* MgAl2Se4 (#166), selenium vacancy (V_Se), Wyckoff 6c, x = 0, y = 0, z = 0.3: DD-RSH-CAM (remark: further charges may be stable) transition level above valence band (+2/+1) 1.15 eV, transition level below conduction band (+2/+1) 1.54 eV, transition level above valence band (+1/0) 1.19 eV, transition level below conduction band (+1/0) 1.50 eV
* SbAsSe3 (Pnma), Se vacancy, site 4c at 0.5 0.25 0.12: DD-RSH-CAM (remark: further charges may be stable) transition level above valence band (+2/-2) 0.74 eV, transition level below conduction band (+2/-2) 0.09 eV
* A-type dysprosia, carbon substituting for oxygen (C_O), position 1a, x/a = 0, y/b = 0, z/c = 0: DD-RSH-CAM (remark: further charges may be stable; 4f levels left out) transition level above valence band (+4/+3) 3.25 eV, transition level below conduction band (+4/+3) 3.71 eV, transition level below conduction band (+3/+1) 3.38 eV, transition level above valence band (+1/0) 3.59 eV, transition level below conduction band (+1/0) 3.36 eV
* BiB3O6 (Pca21), B vacancy, site 4a at 0.0 0.82 0.08: r²SCAN with HSE06 band edges (remark: further charges may be stable) transition level above valence band (+3/+1) 0.80 eV, transition level below conduction band (+3/+1) 4.58 eV, transition level above valence band (+1/0) 1.33 eV, transition level below conduction band (+1/0) 4.04 eV, transition level above valence band (0/-1) 1.36 eV, transition level below conduction band (0/-1) 4.01 eV
* double perovskite Sr2CaMoO6, cobalt substituting for molybdenum (Co_Mo): HSE06 transition level above valence band (-2/-3) 2.85 eV, transition level below conduction band (-2/-3) 0.94 eV
* amorphous O-Hf-Si-N (18.2 at.% Hf, 18.2 at.% Si and 18.2 at.% N, balance O), electrons trapped by the film itself, averaged over sites: r2SCAN (remark: the same calculation in HSE06 failed its lab check in oxides; a learned potential made the glass) transition level above valence band (0/-1) 3.12 eV, transition level above valence band (-1/-2) 3.56 eV, transition level above valence band (0/-2) 3.34 eV
* zinc oxide, oxygen vacancy (V_O): DD-RSH-CAM (remark: further charges may be stable) transition level above valence band (+2/0) 2.64 eV, transition level below conduction band (+2/0) 1.28 eV
* HgCdSeS (#160), fluorine substituting for sulfur (F_S): r²SCAN+rVV10 with HSE06 band edges transition level above valence band (+1/0) 0.69 eV, transition level below conduction band (+1/0) 0.01 eV
* m-zirconium dioxide, lanthanum–nitrogen defect pair (La_Zr–N_O): r2SCAN (remark: the host may rearrange around La_Zr–N_O(+4)) transition level above valence band (+4/+3) 0.32 eV
* K3AlAs2 (#2), vanadium substituting for aluminum, 2i site at (0.17, 0.11, 0.51): r²SCAN+rVV10 with HSE06 band edges transition level above valence band (+2/+1) 0.34 eV, transition level below conduction band (+2/+1) 0.81 eV, transition level above valence band (+1/0) 0.88 eV, transition level below conduction band (+1/0) 0.27 eV
* gallium nitride, aluminum–manganese defect pair (Al_Ga–Mn_Ga): r2SCAN transition level above valence band (+2/+1) 0.31 eV, transition level above valence band (+1/0) 0.80 eV, transition level above valence band (0/-1) 1.42 eV
* lutetium gallium garnet (#230), gallium interstitial (Ga_i): HSE06 (remark: further charges may be stable) transition level above valence band (+3/+1) 4.01 eV, transition level below conduction band (+3/+1) 1.19 eV, transition level above valence band (+1/0) 5.18 eV, transition level below conduction band (+1/0) 0.03 eV